Simulation summary

r2SCAN+U run on cubic K5Fe7O13 in F23, #196 finished: shear modulus = 12 GPa, Young's modulus = 31 GPa
SevenNet-0 (machine-learned potential) run on tetragonal Ir5Ni in P4/mmm, #123, +2% biaxial strain parallel to (110), zero out-of-plane strain (remark: without LO-TO splitting) finished: top optical phonon = 146 cm-1
linear response in r2SCAN run on La3S4 in I-43d finished: electron-phonon coupling λ = 1.61
r²SCAN run on CuFe0.75B0.25S2 in I-42d, #122, random alloy finished: volume = 17.0 Å³/atom